Compound  Symmetry  Case  Theory  Remark  Result
ScInN2  Pmmn  -  PET-OMat-S (machine-learned potential)  -  compression modulus 177 GPa
Cr(NH₃)₂F₃  C2/m  -  r2SCAN+U+rVV10  -  electron effective mass for density of states calculations 5.6 m_0; N_C (300 K) 3.3e+20 cm⁻³; energy offset of the next same-spin conduction band 0.73 eV; effective hole mass for density of states calculations 35 m_0; effective density of states in the valence band at 300 K 5.3e+21 cm⁻³; splitting between the top valence band and the next same-spin band 0.07 eV
Mg3ZnS4  P-43m  Mg vacancy, in the growth that favours it most  r2SCAN with HSE06 band edges  further charges may be stable  defect formation enthalpy with the Fermi energy at midgap 1.94 eV
Mg6Ir2Au  P-3m1  -  HSE06  -  wavenumber of the lowest-lying optical phonon at the Brillouin zone centre (negative if imaginary) 39.04 cm^-1
KCuFeSe2  I-4m2  -  r2SCAN  -  conduction-band effective mass 1.30 m_0
LaPt2In3  P6/mmm  -  r2SCAN  -  In NQCC (absolute value) 210 MHz; highest NQR transition frequency for In 34.9 MHz
Ba2ZnO2I2  C2/m  -  PET-MAD-S 1.6 (machine-learned potential)  -  mean atomic volume 27.9 Å^3/atom
CaBiO(PO₄)  P1̄  at T = 300 K  r2SCAN  -  κ_L ∥ a (within one 100 nm grain) 2.1 W/m-K; lattice thermal conductivity along the b axis within a single 100 nm grain 1.9 W/m-K; lattice thermal conductivity along the c axis within a single 100 nm grain 2.2 W/m-K
La₂AcNi₆B₆C₃  I4/mmm  -  r2SCAN  -  theoretical density 7.45 g/cm³; formation energy ΔE_cp relative to the most competing phases 33 meV per atom; cohesion energy 5.94 eV atom⁻¹; DOS at the Fermi level 0.35 per eV per atom
Mg₂HfRh₄Ga  P4/mmm  -  r2SCAN  -  reflectivity (450 nm) 50 %; reflectivity (550 nm) 51 %; reflectivity (633 nm) 53 %; reflectivity (650 nm) 53 %
Sm₂Pd₂Cd  P4/mbm  -  r2SCAN  metallic, and in good metals electrons carry most of the heat  κ_el at 300 K from the Wiedemann–Franz relation 17 W/m-K; B/G 2.83; compressional wave velocity 3.68 km s⁻¹; shear wave velocity 1.80 km s⁻¹; mean sound velocity v_m 2.03 km s⁻¹; Debye temperature 213 K; minimum lattice thermal conductivity 0.50 W/m-K
Ca₄BiSbO  I4mm  -  HSE06  -  high-frequency relative permittivity 7.88; refr. index 2.81; optical anisotropy Δn 0.093; below-gap reflectance 0.225; electronic polarisability 29.9 Å³ per formula unit
YAgSe₂  P4̄2₁m  at T = 300 K  r2SCAN  -  κ_L ∥ a (within one 100 nm grain) 1.2 W/m-K; lattice thermal conductivity along the b axis within a single 100 nm grain 1.2 W/m-K; lattice thermal conductivity along the c axis within a single 100 nm grain 0.96 W/m-K
Mg₅Cu₃  P4/mmm  -  r2SCAN  -  mean Bader basin volume V_Bader of Mg 8.2 Å3; mean Bader basin volume V_Bader of Cu 31.3 Å3
Ca₂MnSeO₆  I4/m  -  r2SCAN  not the ground state  mean atomic volume 11.1 Å^3/atom
RbScTe4  P4/nbm  -  r2SCANh  -  mean atomic volume 33.8 Å^3/atom
BaZnO₂ (barium zincate)  R3̄m  -  r2SCAN shifted to the HSE06 gap  -  direct absorption edge (α = 1 μm⁻¹) 4.59 eV; calculated absorption threshold measured from the band-gap energy 0.71 eV; direct absorption edge (α = 10 μm⁻¹) 4.94 eV; α at 589 nm (direct transitions only) 0.00 per μm; ideal solar cell efficiency for a 0.5 μm thick absorber with direct absorption only 0.0 %
Zn₂Cd₄Se₃Te₃  Cm  -  HSE06  -  average Zn-site bond length (4 nearest neighbors) 2.606 angstrom
Ho3GaO6  Cmc21  (100) surface, ending in half a plane of O over Ho, half a plane of O and HoGaO2, from the bulk band edges  HSE06  4f levels left out  conduction band minimum below the vacuum level 1.33 eV
hexagonal Ti₂AlN (0001) deposited on rhombohedral InSe (0001)  -  -  r2SCAN+rVV10 with HSE06 band edges  this method failed a lab check: a barrier's change between two metals on one substrate  n-SBH 0.54 eV; p-SBH 0.58 eV
ZnMo2O7  P21  O vacancy, site 2a at 0.25 0.79 0.41  r2SCAN with HSE06 band edges  From another starting structure this defect rearranged the whole cell, so a lower form exists, its energies are upper limits, and its levels may be wrong  ZPL position for hole capture by a center of charge +1 2.86 eV; relaxation energy for hole capture in charge state +1 1.11 eV; average phonon energy ⟨ħω⟩ for hole trapping at a defect of charge +1 82 meV; Huang–Rhys factor (lower bound) for hole capture in the +1 charge state 13.5; classical hole capture barrier from the configuration coordinate diagram (initial charge +1) 0.70 eV; PL band maximum ħω_max for radiative capture of a VBM hole in charge state +1 1.75 eV
Mn₂C  P3̄1m  -  r2SCAN  -  unscreened plasma frequency 3.39 eV; RMS Fermi velocity 2.84 ×10⁵ m/s; resistivity–mean free path product (ρλ) 15.0 ×10⁻¹⁶ Ω m²; smallest principal plasma frequency 3.13 eV; maximum Drude plasma frequency 3.85 eV; product of bulk resistivity and mean free path (ρ_0λ) along the optimal axis 11.9 ×10⁻¹⁶ Ω m²
Ti2SSe3  -  sheet  r2SCAN  -  mean nearest-neighbour distance 2.486 angstrom; thickness d from the bottommost to the topmost atom 3.088 angstrom; lattice constant a 3.522 angstrom; b-axis length 6.102 angstrom; average Ti-site bond length (6 nearest neighbors) 2.523 angstrom
Si₅C  P3m1  +0.8% equibiaxial strain in (0001)  HSE06  -  wavenumber of the lowest-lying optical phonon at the Brillouin zone centre (negative if imaginary) 108.8 cm^-1